| compound | symmetry | functional | remark | c-axis lattice thermal conductivity at 300 K [W m-1 K-1] | orientation-averaged phonon thermal conductivity at 300 K for isotopically pure material [W m-1 K-1] |
|---|---|---|---|---|---|
| Ge2Si | I41/amd | DFT (PBEsol) | doubtful | 37.32 | 59.03 |